DFT (LDA) predicts that Li2ZrF6 in P-31m has a mean electronic relative permittivity of 2.379, a long-wavelength refractive index (mean over directions) of 1.542 and a birefringence (extraordinary less ordinary index) of 0.010. r²SCAN+D3(BJ) predicts that CaIn2SnO6 in R3 has a mean electronic relative permittivity of 4.059, a long-wavelength refractive index (mean over directions) of 2.015 and a birefringence (extraordinary less ordinary index) of -0.047. r²SCAN+D3(BJ)-ATM predicts that NaLiTiF6 in P312 has a mean electronic relative permittivity of 2.308, a long-wavelength refractive index (mean over directions) of 1.519 and a birefringence (extraordinary less ordinary index) of 0.014. PBEsol+D3(BJ) predicts that BaHOBr in P63mc has a mean electronic relative permittivity of 3.038, a long-wavelength refractive index (mean over directions) of 1.743 and a birefringence (extraordinary less ordinary index) of 0.000. DFT-PBEsol gives InGaAlN3 in P3m1 (remark: doubtful) a mean electronic relative permittivity of 6.681 and a long-wavelength refractive index (mean over directions) of 2.585. DFT-PBEsol predicts that ordered CuAlSTe0.5Se0.5 in P1 (remark: doubtful) has a mean electronic relative permittivity of 8.255 and a long-wavelength refractive index (mean over directions) of 2.873. DFT-r2SCAN gives RbICl2 in R-3m a mean electronic relative permittivity of 3.186, a long-wavelength refractive index (mean over directions) of 1.785 and a birefringence (extraordinary less ordinary index) of 0.482. DFT-r2SCAN predicts that Ca2Cd2AsS2Cl in Imm2 (on the lattice of Ca2Mg2AsS2Cl) (remark: doubtful) has a mean electronic relative permittivity of 6.926 and a long-wavelength refractive index (mean over directions) of 2.632. DFT-PBEsol gives CaHgF4 in P4/mmm (1:1 superlattice) a mean electronic relative permittivity of 2.925, a mean lattice thermal conductivity at 300 K of 2.562 W/(m K), a lattice thermal conductivity across the c axis at 300 K of 2.699 W/(m K), a lattice thermal conductivity along the c axis at 300 K of 2.289 W/(m K), a mean lattice thermal conductivity at 300 K with a single isotope of each element of 2.565 W/(m K) and a long-wavelength refractive index (mean over directions) of 1.710. DFT-r2SCAN predicts that KTaF6 in Fm-3m has a mean electronic relative permittivity of 1.684, a long-wavelength refractive index (mean over directions) of 1.298 and a birefringence (extraordinary less ordinary index) of 0.000. DFT-PBEsol gives Be2HF3 in C2 a mean electronic relative permittivity of 1.892 and a long-wavelength refractive index (mean over directions) of 1.375. r²SCAN+D3(BJ)-ATM gives CsLiCdO2 in C2/m a mean electronic relative permittivity of 3.766 and a long-wavelength refractive index (mean over directions) of 1.941. DFT-PBEsol predicts that ordered ZnSe0.6S0.2Te0.2 in Cm ((001) in-plane biaxial strain of +2%, no out-of-plane cell relaxation) (remark: doubtful) has a mean electronic relative permittivity of 7.701 and a long-wavelength refractive index (mean over directions) of 2.775. DFT-PBEsol gives Ba2NF in R-3m (+2.4% (0001) biaxial strain) (remark: doubtful) a mean electronic relative permittivity of 5.413 and a long-wavelength refractive index (mean over directions) of 2.326. SOGGA predicts that Ba4As2HBr in R-3m (+1.5% (0001) biaxial strain) (remark: doubtful) has a mean electronic relative permittivity of 6.859 and a long-wavelength refractive index (mean over directions) of 2.619. DFT-PBEsol gives Sr2HfPtO6 in C2/m a mean electronic relative permittivity of 5.621 and a long-wavelength refractive index (mean over directions) of 2.371.